Computed values

crystal  space group  case  functional  remark  result
FeGaMnNb  F-43m  -  r2SCAN  -  λ at the reflectance dip 720 nm; dip reflectivity R_dip 48 %
Y3ScO6  R-3  -  HSE06+BSE  -  E_b (lowest direct exciton) 0.868 eV; photon energy of the first optically allowed exciton resonance 5.388 eV; 589 nm refractive index with excitonic contributions included 2.011
LaCrRuO6  P-1  -  r2SCAN+U  -  C24 -3.5 GPa; C25 25.4 GPa; C26 5.2 GPa; C34 3.1 GPa; C35 0.9 GPa; C36 1.4 GPa
Mg4Pd5Pt4  I4/m  -  r2SCAN  -  unscreened Drude plasma energy 3.48 eV; lowest bare plasma energy over all polarisations 3.35 eV; negative of the ratio of the real to the imaginary part of the permittivity at 633 nm 0.42; absorptance averaged over the solar spectrum in the opaque limit 35 %; daylight transmittance of a 10 nm film 23 %; width of the hyperbolic region 0.00 eV
Al4AsS3  I4/mmm  +3.6% uniaxial strain along [001], other dimensions held  HSE06  without LO-TO splitting  ω_max(Γ) 291 1/cm
orthorhombic P(010)/tetragonal CuInSe2(101) interface  -  -  r2SCAN+rVV10 with HSE06 band edges  -  valence band offset ΔE_v (positive if lower in CuInSe2) 0.548 eV; conduction band offset ΔE_c (positive if lower in CuInSe2) 0.199 eV
Au7Zn2  P-3m1  -  r2SCAN  -  plasma frequency ω_p 8.03 eV; root-mean-square Fermi velocity 12.2 ×10⁵ m/s; product of resistivity and mean free path 9.51 ×10⁻¹⁶ Ω m²; lowest free-carrier plasma energy 7.17 eV; maximum plasma energy ħω_p 8.43 eV; ρλ product along the best axis 8.85 ×10⁻¹⁶ Ω m²
MgPtPd2  P4/mmm  -  HSE06  without LO-TO splitting  ω_max(Γ) 255 1/cm
C13H15IO4  P1  -  r2SCAN+rVV10  -  effective mass of electrons at an angle of 3° to the crystallographic b axis 0.68 m0; effective mass of electrons at an angle of 4° to the crystallographic a axis 10 m0
Li2GeO3  Cmc21  -  r2SCAN  -  C11 135 GPa; C12 47.0 GPa; C13 49.1 GPa; C22 124 GPa; C23 46.1 GPa; C33 140 GPa
Ge3Ni4Si(100) surface  P21/m  terminated by half a plane of Ni, with Ni beneath  r2SCAN  -  electron work function 4.79 eV
H2O2Zn  P212121  -  r2SCAN  signs depend on the cell's orientation  ionic contribution to the Pockels coefficient r63 0.74 pm/V; ionic contribution to the Pockels coefficient r52 0.67 pm/V; ionic contribution to the Pockels coefficient r41 0.59 pm/V
CdI2/HfS3 heterobilayer  -  -  r2SCAN+rVV10  -  binding energy per unit area 12.6 meV/Å²; vdW gap width 3.60 Å; potential step due to the interface dipole 0.000644 eV
AlK2LiP2  Ibam  Tm_Li center, under the most favorable growth conditions for the defect  r2SCAN with HSE06 band edges  -  formation energy E_f of the defect with charge +2 for a Fermi level at the top of the valence band -0.97 eV; formation energy E_f of the defect with charge +1 for a Fermi level at the top of the valence band 0.65 eV; formation energy E_f of the defect with charge 0 for a Fermi level at the top of the valence band 3.00 eV; formation energy E_f of the defect with charge -1 for a Fermi level at the top of the valence band 5.88 eV; formation energy E_f of the defect with charge -2 for a Fermi level at the top of the valence band 9.07 eV
NaO6PdTe  P-31c  -  r2SCAN  -  resistivity × MFP, worst axis 71.7 ×10⁻¹⁶ Ω m²; degree of spin polarization of the current -100 %
CaBiCuSe3  P21/m  -  r2SCAN and r2SCAN+rVV10  -  static k value 31.3